Crystal; Symmetry; Method; Result
Nb15Cr; Cmmm; DFT-r2SCAN; "unit-cell volume 562.1 Å³; number of atoms in the cell 32"
SnTh₃N; Pm-3m; DFT-r2SCAN; cell volume (5 atoms) 124.4 Å³
Gd₂Cl₃; C2/m; r2SCAN+rVV10; "conventional cell volume 531.4 Å³; number of formula units Z 4"
AlIn₂Sb₃; Imm2; PET-OMAD-S (machine-learned potential); "volume of the conventional unit cell 391.0 Å³; number of formula units Z 2; volume per atom 32.59 Å³"
Na2SnGeP2; Pm; r2SCAN+rVV10; "volume of the unit cell 140.4 Å³; number of formula units Z 1; volume per atom 23.40 Å³"
InRbTe₂; I4/mcm; DFT-PBE; cell volume (Z = 4) 618.4 Å³
WZn₃N₄; P-43m; DFT-r2SCAN; volume of the unit cell (Z = 1) 96.88 Å³
ScFe₃O₆; C2/c; DFT-HSE06; cell volume V (80 atoms) 900.8 Å³